{"formula": "NaHS", "sg": "R3m, #160", "xc": "PET-OMAD-S (machine-learned potential)", "unit cell volume (hexagonal axes, 9 atoms) [Å³]": 149.3}